Computed values

crystal; symmetry; functional; remark; magnetic moment [μB per formula unit]
Cd3MnO4; Pmmm, No. 47; hybrid DFT (HSE06); -; 0.00
Fe2Si2Tm; I4/mmm, No. 139; DFT (r2SCAN); 4f moments left out; 4.97